Calculations on H6 Ir1 Na1 Tl2 [Fm-3m] with DFT (r2SCAN) yield a magnetic moment of 0.00 μB/formula unit.
Calculations on Cr2TiCN2 [P-3m1] with DFT (r2SCAN) yield a magnetic moment of 0.00 μB/formula unit.
With r²SCAN+U, we obtain for InV3O9 [C2/c] a magnetic moment of 0.00 μB/formula unit.
With r²SCAN+U, we obtain for Fe1 La1 O6 Te1 [P312] a magnetic moment of 0.00 μB/formula unit.